Calculated properties

Within PET-OMAD-S (machine-learned potential), AgLi3 (space group Pm-3m) (remark: doubtful: the cell and its end members may not have kept one structure) is found to have an alloy formation energy referenced to the Fm-3m phases of lithium and silver of -107.0 meV/atom.